Calculated properties

According to r2SCAN+U, Rb₂Pu₃ZrO₁₂ (R3̄) has a mean atomic volume of 18.3 Å3/atom.

According to r²SCAN, Tm₄Ni₂InGe₄ (C2/m) has a second-order elastic constant C44 of 75.7 GPa, a second-order elastic constant C55 of 54.1 GPa, a second-order elastic constant C66 of 71.4 GPa, a second-order elastic constant C15 of -12.0 GPa, a second-order elastic constant C25 of 8.8 GPa and a second-order elastic constant C35 of 2.5 GPa.

At the r²SCAN level, MgRh₆As₄ (P6̄m2) shows an optical absorption per unit volume of a small spherical particle in water between 400 and 700 nm of 13 μm²/μm³ and an optical absorption per unit volume of a small spherical particle in water between 700 and 1350 nm of 5.5 μm²/μm³.

At the r²SCAN level, the Cu₂ZnSiS₄ (1 2 0) surface (Pmn2₁) (remark: on (120), next to S and Zn) shows an Ea(H₂(g) dissociative adsorption, r2SCAN) of 1.332 eV, a r2SCAN H₂* dissociation barrier of 1.39 eV, a transition-state energy ETS for dissociative adsorption of H₂ (r²SCAN) of 1.33 eV and a r²SCAN co-adsorption energy of adjacent H₂ fragments of 1.33 eV.

According to HSE06 + SOC, free holes in PbSO₄ (Pnma) has a maximum power factor divided by relaxation time at room temperature of 14 ×10¹⁰ W/(m K² s), a maximum power factor divided by relaxation time at 600 K of 34 ×10¹⁰ W/(m K² s) and a maximum power factor divided by relaxation time at 900 K of 44 ×10¹⁰ W/(m K² s).

At the r2SCAN+U level, Cs2PuI2Br4 (C2/m) shows a theoretical band-gap energy of 1.03 eV.

According to r²SCAN, La₆CuAuAl₆Si₄ (P6̄2m) has a unit-cell edge length a of 7.259 Å, a cell length c of 8.830 Å, a crystallographic density Dx of 5.637 g/cm3 and an average nearest-neighbor distance of 2.851 Å.

According to r²SCAN, CaAl₂S₄ (Fddd) (remark: without LO-TO splitting) has a highest Γ-point phonon frequency of 529 cm-1.

At the PBEsol+DMFT level, a Pb_{V} center in L12 VPd₃ (doped with 25% lead) (remark: not the ground state) shows a largest lasting magnetic moment of any d shell in the paramagnetic regime of 1.665 μ_B and a maximum equal-time d-shell moment of 2.400 μ_B.

At the OFR2 level, TiAgAl₃ (P3m1) shows a theoretical band-gap energy of 0.00 eV.

At the r2SCAN+U level, Mn₃Cr₂O₈ (C2/m) shows a second-order elastic constant C11 of 239 GPa, a second-order elastic constant C12 of 98.0 GPa, a second-order elastic constant C13 of 64.6 GPa, a second-order elastic constant C22 of 358 GPa, a second-order elastic constant C23 of 90.1 GPa and a second-order elastic constant C33 of 210 GPa.

At the r²SCAN level, Ta₃V₃C (Fd3̄m) shows a L* (CIELAB colour) of 81, a CIE 1976 a* coordinate of -1, a CIE 1976 b* coordinate of 4 and a CIELAB chroma of 4.

According to r²SCAN, Pd₇InBi₂ (I4/mmm) has a spectral extent of optical hyperbolicity of 0.00 eV and an average interband contribution to Im(ε) in the 800–2500 nm range of 48.

At the r2SCAN with HSE06 band edges level, a Hᵢ center in CuBO₂ (I4̄2d) shows a (+1/0) CTL above the VBM of 1.46 eV, a (+1/0) CTL below the CBM of 1.45 eV, a (0/-1) CTL above the VBM of 2.19 eV and a (0/-1) CTL below the CBM of 0.71 eV.

According to r²SCAN, TaRu₃ (Pnma) has a real dielectric function ε1(633 nm) of -1.0 and an imaginary part of the dielectric function at 633 nm of 41.

At the SevenNet-0 (machine-learned potential) level, Na₂Ga₂OSe₃ (C2) shows a lowest zone-centre optic mode frequency (negative when imaginary) of 53.75 cm-1.